Computed values

Y3TaN4 in Cmmm | r2SCAN meta-GGA | E_above_hull: 67 meV per atom | energy of cohesion: 6.68 eV per atom | total density of states (TDOS) at E_F: 0.21 per eV per atom | bare electronic specific heat coefficient γ: 4.00 mJ/(mol K²) | crystallographic density D_x: 7.90 g cm⁻³ | E_form (SOC): -1.740 eV per atom
Ba₃Pt₄Zn₂In₂ in P-3m1 | r2SCAN meta-GGA | E_above_hull: 74 meV per atom | energy of cohesion: 4.04 eV per atom | total density of states (TDOS) at E_F: 0.35 per eV per atom | bare electronic specific heat coefficient γ: 9.1 mJ/(mol K²) | crystallographic density D_x: 8.85 g cm⁻³ | E_form (SOC): -0.672 eV per atom
Sr₂NiCu in P6₃/mmc | r2SCAN+rVV10 | E_above_hull: 22 meV per atom | energy of cohesion: 3.25 eV per atom | total density of states (TDOS) at E_F: 0.79 per eV per atom | bare electronic specific heat coefficient γ: 7.48 mJ/(mol K²) | crystallographic density D_x: 4.21 g cm⁻³
RbCoTc₂O₈ in P-3 | r2SCAN+U | E_above_hull: 64 meV per atom | total density of states (TDOS) at E_F: 0.41 per eV per atom | bare electronic specific heat coefficient γ: 11.5 mJ/(mol K²) | crystallographic density D_x: 3.96 g cm⁻³
Ba₂AgS₂I₂ in I4/mmm | r2SCAN+rVV10 | E_above_hull: 0.0 meV per atom | energy of cohesion: 4.06 eV per atom | total density of states (TDOS) at E_F: 0.11 per eV per atom | bare electronic specific heat coefficient γ: 1.82 mJ/(mol K²) | crystallographic density D_x: 5.27 g cm⁻³ | E_form (SOC): -1.673 eV per atom
Ta2VRh in Ama2 | r2SCAN meta-GGA | E_above_hull: 34 meV per atom | energy of cohesion: 6.84 eV per atom | total density of states (TDOS) at E_F: 0.46 per eV per atom | bare electronic specific heat coefficient γ: 4.36 mJ/(mol K²) | crystallographic density D_x: 13.52 g cm⁻³ | E_form (SOC): -0.336 eV per atom
SrCuBi in P-6m2 | r2SCAN+rVV10 | E_above_hull: 81 meV per atom | energy of cohesion: 3.47 eV per atom | total density of states (TDOS) at E_F: 0.21 per eV per atom | bare electronic specific heat coefficient γ: 1.50 mJ/(mol K²) | crystallographic density D_x: 7.23 g cm⁻³ | E_form (SOC): -0.576 eV per atom
V₈Zn in I4/mmm | r2SCAN meta-GGA | E_above_hull: 13 meV per atom | energy of cohesion: 4.32 eV per atom | total density of states (TDOS) at E_F: 1.04 per eV per atom | bare electronic specific heat coefficient γ: 22.05 mJ/(mol K²) | crystallographic density D_x: 6.47 g cm⁻³